Calculated properties

Task: estimate the HSE06 result for Ag$_{2}$In$_{2}$S$_{3}$Te [C2].
Answer: formation energy -0.50 eV per atom

Task: estimate the r²SCAN+U result for BaNi$_{2}$Cl$_{6}$ [P$\bar{1}$] (remark: the magnetic order is undecided).
Answer: largest atomic moment 1.69 μB, magnetisation 0.19 T and lead of parallel spins over the best other order 0.0 meV per magnetic atom

Task: estimate the r²SCAN + SOC result for In$_{4}$Se$_{3}$S [P6$_{3}$mc] (remark: The undoped crystal's own electrons and holes change the coefficient by 10 μV/K or more up to 10¹⁸ per cm³ at 900 K, and the second set's often at heavier doping and lower temperature too. Those values hang on the gap, and on giving electrons and holes the same relaxation time. r2SCAN usually makes a gap too narrow. HSE06 gives these bands a gap of 1.25 eV).
Answer: undoped conductivity over relaxation time (600 K) 0.00049 ×10¹⁸ per Ω m s and undoped conductivity over relaxation time (900 K) 0.017 ×10¹⁸ per Ω m s

Q: What does GGA-PBEsol give for WRe$_{3}$S$_{6}$Te$_{2}$ [P3m1] (remark: doubtful: it includes the strain energy of another functional's geometry)?
A: The formation energy is -0.30 eV per atom.

Task: estimate the r²SCAN result for Y$_{5}$Cu$_{4}$Ga [P4/mmm] (-2.4% uniaxial strain parallel to [001]) (remark: doubtful).
Answer: energy relative to the unstrained cell 4.145 meV/atom

Q: What does r²SCAN+rVV10 give for Tb6IrBr10 [P-1]?
A: The bulk over shear modulus is 1.68, the longitudinal sound speed is 2.57 km/s, the transverse sound speed is 1.48 km/s, the mean sound speed is 1.64 km/s, the Debye temperature is 156 K and the minimum lattice thermal conductivity is 0.31 W/(m K).

Task: estimate the r²SCAN result for KCO$_{2}$N$_{5}$ [P2$_{1}$/c].
Answer: mean Bader charge (K) 0.90 e, mean Bader charge (C) 1.42 e, mean Bader charge (O) -0.50 e and mean Bader charge (N) -0.27 e

Task: estimate the PET-MAD-S 1.6 (machine-learned potential) result for RhPdZnAl [P4mm] (+1.5% uniaxial strain parallel to [110]) (remark: without LO-TO splitting).
Answer: highest zone-center phonon 327 cm⁻¹